| Compound | Space group | Method | Result |
|---|---|---|---|
| LaYTa2O8 | P2 | r2SCAN+rVV10 | volume of the unit cell (12 atoms) 155.0 Å³ |
| CsMnSb | P6₃/mmc | r2SCAN+rVV10 | volume of the unit cell (Z = 2) 228.1 Å³ |
| half-Heusler MgPtSn | - | r2SCAN+SOC | volume of the unit cell (Z = 4) 248.7 Å³; volume per atom 20.73 Å³ |
| KCrTe | P4/nmm | r2SCAN+rVV10 | volume of the unit cell 172.7 Å³; number of atoms in the cell 6 |
| V3W2Al | P4/mmm | r²SCAN | volume of the unit cell (6 atoms) 86.45 Å³ |
| BaSi₂ | I4₁/amd | PET-MAD-S 1.6 (machine-learned potential) | volume of the unit cell (12 atoms) 310.6 Å³ |
| BaSrCaWO6 | Cm | HISS+SOC | volume of the unit cell (Z = 2) 283.7 Å³ |
| NaTlTe2 | R-3m | BEEF-vdW | volume of the unit cell (hexagonal axes, Z = 3) 400.2 Å³ |
| ordered In₀.₂Ga₀.₈P | I4̄m2 | r²SCAN | volume of the unit cell 425.2 Å³; number of atoms in the cell 20 |
| WCo₂ | Immm | PET-OMat-S (machine-learned potential) | volume of the unit cell 73.65 Å³; number of formula units Z 2 |
| V2MnNi3Ga2 | Pn-3m | r²SCAN | volume of the unit cell 188.6 Å³; number of formula units Z 2 |
| SeO2 | P42/mbc | SCAN+rVV10 | volume of the unit cell 345.1 Å³; number of atoms in the cell 24 |
| Cs₂Pu₂O₇ | C2/m | r2SCAN+U | volume of the unit cell (Z = 2) 422.6 Å³ |
| Ti₅SnN | Immm | r²SCAN | volume of the unit cell (Z = 2) 214.8 Å³ |
| MnFeO2 | I-42d | r2SCAN+U | volume of the unit cell 204.5 Å³; number of atoms in the cell 16; volume per atom 12.78 Å³ |
| CsHg | P1̄ | r²SCAN | volume of the unit cell (8 atoms) 390.6 Å³ |
| BaHfS3 | I4/mcm | r2SCAN+rVV10 | volume of the unit cell 486.2 Å³; number of formula units Z 4 |
| Ni₂B | I4/mcm | PBE | volume of the unit cell (12 atoms) 105.3 Å³; volume per atom 8.777 Å³ |
| LiNbIrAl | P4̄2m | PET-OMat-S (machine-learned potential) | volume of the unit cell (Z = 4) 239.3 Å³ |
| beta1-Cu3Al | Fm-3m | PBEsol | volume of the unit cell (Z = 4) 191.9 Å³ |
| NS₂O₂ | Cm | r2SCAN+D4 | volume of the unit cell (20 atoms) 327.8 Å³ |
| MoSeTe | P6̄m2 | rev-vdW-DF2 | volume of the unit cell 136.8 Å³; number of atoms in the cell 6 |
| La₂Te₂S | R3̄m | HSE06+D3 | volume of the unit cell (hexagonal axes) 495.1 Å³; number of formula units Z 3; volume per atom 33.01 Å³ |
| LaSiO | R3̄m | PBEsol+D3 | volume of the unit cell (hexagonal axes) 350.6 Å³; number of atoms in the cell 18 |
| CrRhS₃ | R3̄ | r2SCAN+rVV10 | volume of the unit cell (hexagonal axes) 493.8 Å³; number of formula units Z 6 |
| La7B | P63/mmc | r²SCAN | volume of the unit cell (16 atoms) 570.6 Å³ |
| ordered In₀.₂₅Al₀.₇₅As₀.₂₅Sb₀.₇₅ | Amm2 | LDA | volume of the unit cell 447.0 Å³; number of atoms in the cell 16 |
| Ruddlesden–Popper Ba₃Zr₂O₇ | - | r2SCANh | volume of the unit cell 383.8 Å³; number of atoms in the cell 24; volume per atom 15.99 Å³ |
| ordered HgS₀.₅Te₀.₅ | I4̄2d | PBEsol | volume of the unit cell 475.5 Å³; number of atoms in the cell 16 |
| Rb₃Ac₃UTe₈ | R3̄m | r2SCAN+rVV10 | volume of the unit cell (hexagonal axes) 2010 Å³; number of formula units Z 3; volume per atom 44.66 Å³ |
| double half-Heusler Ti₂Ni₂InSb | - | vdW-DF3-opt2 | volume of the unit cell 410.4 Å³; number of atoms in the cell 24 |
| TiW | Pm3̄m | PBEsol | volume of the unit cell 31.01 Å³; number of atoms in the cell 2 |